First-principles data

Compound; Symmetry; System; Functional; Remark; Result
Ga2AlP3; P3m1, trigonal; Fe substituting for Ga (site 1 of 2), 1 out of 8; PBEsol; doubtful; total spin magnetic moment of the cell 3.083 μ_B
Cu2SiSeS2; Imm2, orthorhombic; -; r2SCAN; -; "conduction-band density of states effective mass 0.841 m₀; electron effective mass in the lightest direction 0.159 m₀; electron effective mass in the heaviest direction 1.59 m₀; energy separation to the next conduction band at the CBM 1.81 eV; DOS effective mass md* for holes 2.083 m₀; smallest principal effective mass of holes 0.375 m₀"